Crystal & Symmetry & Theory & Result \\
\hline
Na6RuF12 & P-1 & DFT-r2SCAN & volume of the unit cell 258.4 Å³; number of atoms in the cell 19 \\
In3Se2SF3 & R32 & r2SCAN+SOC & volume of the unit cell (hexagonal axes) 498.4 Å³; number of atoms in the cell 27 \\
CdZn2STeSe & C2 & PET-OMAD-S (machine-learned potential) & volume of the unit cell 596.6 Å³; number of formula units Z 4 \\
Pb$_{3}$SnTe$_{4}$ & P4/mmm & r2SCAN+rVV10 & volume of the unit cell (Z = 1) 268.7 Å³ \\
GeSb2Te4 & I-4m2 & MACE-MPA-0 (machine-learned potential) & volume of the unit cell (14 atoms) 449.2 Å³ \\
NaNCO & R3m & DFT-HSE06 & volume of the unit cell (hexagonal axes) 173.9 Å³; number of formula units Z 3; volume per atom 14.49 Å³ \\
C$_{8}$H$_{6}$ClN & P$\bar{1}$ & r2SCAN+D3(BJ) & volume of the unit cell (32 atoms) 355.0 Å³ \\
VTaO$_{4}$ & Pnc2 & DFT-PBEsol & volume of the unit cell (12 atoms) 128.8 Å³; volume per atom 10.73 Å³ \\
orthorhombic silicon(IV) sulfide & - & rev-vdW-DF2 & volume of the unit cell (12 atoms) 288.7 Å³; volume per atom 24.06 Å³ \\
LaSr$_{3}$Pd & I4mm & PET-MAD-S 1.6 (machine-learned potential) & volume of the unit cell (10 atoms) 433.7 Å³; volume per atom 43.37 Å³ \\
Ta4Nb4Mo3 & C2/m & DFT-r2SCAN & volume of the unit cell 380.2 Å³; number of atoms in the cell 22 \\
iridium (Ir) & - & DFT (LDA) & volume of the unit cell (4 atoms) 54.98 Å³ \\
NbRu$_{2}$NiAl$_{2}$ & Amm2 & PET-OMat-S (machine-learned potential) & volume of the unit cell (Z = 2) 168.9 Å³ \\
Pd$_{3}$InSi$_{4}$ & P6/mmm & DFT-r2SCAN & volume of the unit cell (Z = 1) 162.0 Å³ \\
PbHgS & Cmme & r2SCAN+rVV10 & volume of the unit cell (Z = 4) 316.2 Å³; volume per atom 26.35 Å³ \\
Bi$_{2}$Te$_{2}$O$_{7}$ & C2/m & DFT-HSE06 & volume of the unit cell (Z = 2) 387.5 Å³ \\
GaAlSb$_{2}$ & P$\bar{4}$m2 & DFT-r2SCAN & volume of the unit cell (4 atoms) 116.6 Å³; volume per atom 29.16 Å³ \\
GaAl$_{2}$P$_{3}$ & Imm2 & GFN1-xTB (tight binding) & volume of the unit cell (12 atoms) 261.1 Å³ \\
WMo$_{3}$S$_{6}$Se$_{2}$ & Cm & PBE+D3(BJ) & volume of the unit cell 430.1 Å³; number of formula units Z 2; volume per atom 17.92 Å³ \\
WO2 & P212121 & r2SCAN+U & volume of the unit cell (72 atoms) 785.5 Å³ \\
Na$_{8}$Se$_{3}$S & I4/mmm & DFT-r2SCAN & volume of the unit cell 605.0 Å³; number of atoms in the cell 24 \\
TaC & F-43m & DFT-PBEsol & volume of the unit cell 110.2 Å³; number of atoms in the cell 8 \\
Sr2Cd3O5 & Cmmm & DFT-HSE06 & volume of the unit cell (Z = 2) 320.8 Å³ \\
Cu$_{2}$Al$_{3}$ & P$\bar{3}$m1 & DFT-PBEsol & volume of the unit cell 72.60 Å³; number of atoms in the cell 5 \\
Rb$_{4}$Y$_{2}$CdHfO$_{8}$ & C2/m & r2SCAN+rVV10 & volume of the unit cell 516.8 Å³; number of formula units Z 2; volume per atom 16.15 Å³ \\
SnSi$_{3}$O$_{8}$ & P3 & DFT-PBEsol & volume of the unit cell (12 atoms) 210.8 Å³ \\
Nb$_{2}$Ni$_{3}$ & Immm & MACE-MPA-0 (machine-learned potential) & volume of the unit cell 137.7 Å³; number of formula units Z 2 \\
Na & Im-3m & vdW-DF3-opt2 & volume of the unit cell (2 atoms) 71.54 Å³ \\
HfSnGe$_{2}$O$_{8}$ & Cm & MACE-MPA-0 (machine-learned potential) & volume of the unit cell (Z = 2) 300.4 Å³ \\
Ti$_{5}$As$_{3}$ & P6$_{3}$/mcm & DFT-r2SCAN & volume of the unit cell (16 atoms) 253.8 Å³ \\
AgMnAs$_{2}$O$_{7}$ & C2 & r2SCAN+U & volume of the unit cell (22 atoms) 276.8 Å³ \\
indium orthovanadate (InVO$_{4}$) & I$\bar{4}$ & r2SCAN+rVV10 & volume of the unit cell (Z = 2) 249.4 Å³; volume per atom 20.78 Å³ \\